First-principles data

Formula; Symmetry; System; Theory; Remark; Result; measured
Bi2Si2O7; C2/m; Si vacancy; DFT-HSE06; -; "E(+1/−1) - E_VBM 0.69 eV; E_CBM - E(+1/−1) 2.79 eV; E(−1/−2) - E_VBM 1.20 eV; E_CBM - E(−1/−2) 2.28 eV; E(−2/−4) - E_VBM 1.64 eV; E_CBM - E(−2/−4) 1.85 eV"; -
B2InO6Sc; R-3; beryllium substitutional on boron (BeB); r²SCAN with HSE06 band edges; further charges may be stable; FWHM at 300 K of the luminescence from electron capture by a centre of charge 0 0.75 eV; -
O26Si4Sr3Ta6; P-62m; iron substitutional on tantalum (FeTa); DFT-HSE06; further charges may be stable; "E(−2/−3) - E_VBM 4.20 eV; E_CBM - E(−2/−3) 0.51 eV"; -
Ga2In3Sr; Immm; -; DFT-r2SCAN; -; ρλ product along the least favorable axis 21.0 ×10⁻¹⁶ Ω m²; -
ZnAu2F8; P21/c; electrons; HSE06 + spin-orbit coupling; -; "Seebeck coefficient S at T = 900 K and doping concentration 1e+18 cm⁻³ -771 μV K⁻¹; Seebeck coefficient S at T = 900 K and doping concentration 1e+19 cm⁻³ -573 μV K⁻¹; Seebeck coefficient S at T = 900 K and doping concentration 1e+20 cm⁻³ -375 μV K⁻¹; Seebeck coefficient S at T = 900 K and doping concentration 1e+21 cm⁻³ -177 μV K⁻¹"; -
wurtzite cadmium selenide; P6_3mc; arsenic substitutional on selenium (AsSe); DFT-HSE06; -; "E(0/−1) - E_VBM 0.65 eV; E_CBM - E(0/−1) 0.93 eV"; CdSe (P63mc): defect level above the valence band 750 meV (for As, acceptor)
BrClCuO2Pb2; Cm; -; r²SCAN+rVV10; -; magnetic moment per atom 0.0 μ_B/atom; -
Mg2V2O7; P-1; -1% biaxial strain in the (010) plane; DFT-PBEsol; -; "softest optical mode frequency at q = 0 (negative if unstable) 69.02 cm-1; mean high-frequency relative permittivity 4.072; zero-frequency electronic refractive index (directional average) 2.018"; -